DFT results

r2SCAN + SOC predicts that holes in Rh2(SO4)3 in R-3 (remark: The holes are so heavy that they may hop rather than move in bands, which the calculation assumes) has a maximum power factor divided by relaxation time at 300 K of 3.9 ×10¹⁰ W/(m K² s), a maximum power factor divided by relaxation time at 600 K of 4.3 ×10¹⁰ W/(m K² s) and a maximum power factor divided by relaxation time at 900 K of 4.6 ×10¹⁰ W/(m K² s).
r2SCAN + SOC predicts that conduction-band electrons in ZnGa2Se4 in P-42m has a maximum power factor divided by relaxation time at 300 K of 3.6 ×10¹⁰ W/(m K² s), a maximum power factor divided by relaxation time at 600 K of 13 ×10¹⁰ W/(m K² s) and a maximum power factor divided by relaxation time at 900 K of 28 ×10¹⁰ W/(m K² s).
HSE06 + SOC gives hole-type charge carriers in Ag2PdCl4 in Cmce a maximum power factor divided by relaxation time at 300 K of 15 ×10¹⁰ W/(m K² s), a maximum power factor divided by relaxation time at 600 K of 38 ×10¹⁰ W/(m K² s) and a maximum power factor divided by relaxation time at 900 K of 51 ×10¹⁰ W/(m K² s).
r2SCAN + SOC predicts that conduction-band electrons in LiB2N2H11 in P21/c has a maximum power factor divided by relaxation time at 300 K of 14 ×10¹⁰ W/(m K² s), a maximum power factor divided by relaxation time at 600 K of 29 ×10¹⁰ W/(m K² s) and a maximum power factor divided by relaxation time at 900 K of 39 ×10¹⁰ W/(m K² s).
HSE06 + SOC gives electrons in Ba3CaO4 in Amm2 a maximum power factor divided by relaxation time at 300 K of 7.8 ×10¹⁰ W/(m K² s), a maximum power factor divided by relaxation time at 600 K of 27 ×10¹⁰ W/(m K² s) and a maximum power factor divided by relaxation time at 900 K of 53 ×10¹⁰ W/(m K² s).
HSE06 + SOC gives hole-type charge carriers in chalcopyrite ZnSnN2 a maximum power factor divided by relaxation time at 300 K of 20 ×10¹⁰ W/(m K² s), a maximum power factor divided by relaxation time at 600 K of 55 ×10¹⁰ W/(m K² s) and a maximum power factor divided by relaxation time at 900 K of 92 ×10¹⁰ W/(m K² s).
HSE06 + SOC gives hole-type charge carriers in GaTiSbO6 in P42nm a maximum power factor divided by relaxation time at 300 K of 4.9 ×10¹⁰ W/(m K² s), a maximum power factor divided by relaxation time at 600 K of 13 ×10¹⁰ W/(m K² s) and a maximum power factor divided by relaxation time at 900 K of 21 ×10¹⁰ W/(m K² s).
r2SCAN + SOC gives hole-type charge carriers in MgHgTe2 in Pmn21 (remark: The undoped crystal's own electrons and holes change the coefficient by 10 μV/K or more up to 10¹⁸ per cm³ at 900 K, and the second set's often at heavier doping and lower temperature too. Those values hang on the gap, and on giving electrons and holes the same relaxation time. r2SCAN usually makes a gap too narrow. HSE06 gives these bands a gap of 1.14 eV) a maximum power factor divided by relaxation time at 300 K of 7.4 ×10¹⁰ W/(m K² s), a maximum power factor divided by relaxation time at 600 K of 17 ×10¹⁰ W/(m K² s) and a maximum power factor divided by relaxation time at 900 K of 27 ×10¹⁰ W/(m K² s).
HSE06 + SOC gives conduction-band electrons in La2MoO6 in I41/acd a maximum power factor divided by relaxation time at 300 K of 8.4 ×10¹⁰ W/(m K² s), a maximum power factor divided by relaxation time at 600 K of 13 ×10¹⁰ W/(m K² s) and a maximum power factor divided by relaxation time at 900 K of 15 ×10¹⁰ W/(m K² s).
HSE06 + SOC gives electrons in MgSnAsP in I212121 a peak relaxation-time-normalized power factor at 300 K with S at least 100 μV K⁻¹ in absolute value of 1.4 ×10¹⁰ W/(m K² s).
r2SCAN + SOC predicts that hole-type charge carriers in GaAlSbAs in R3m (remark: The undoped crystal's own electrons and holes change the coefficient by 10 μV/K or more up to 10¹⁹ per cm³ at 300 K, up to 10¹⁹ at 600 K and up to 10²⁰ at 900 K, and the second set's often at heavier doping and lower temperature too. Those values, of which some even have their sign reversed, hang on the gap, and on giving electrons and holes the same relaxation time. r2SCAN usually makes a gap too narrow. HSE06 gives these bands a gap of 0.04 eV) has a maximum power factor divided by relaxation time at 300 K of 3.9 ×10¹⁰ W/(m K² s), a maximum power factor divided by relaxation time at 600 K of 14 ×10¹⁰ W/(m K² s) and a maximum power factor divided by relaxation time at 900 K of 28 ×10¹⁰ W/(m K² s).
HSE06 + SOC predicts that electrons in HgSO4 in Pmn21 has a maximum power factor divided by relaxation time at 300 K of 2.6 ×10¹⁰ W/(m K² s), a maximum power factor divided by relaxation time at 600 K of 7.3 ×10¹⁰ W/(m K² s) and a maximum power factor divided by relaxation time at 900 K of 13 ×10¹⁰ W/(m K² s).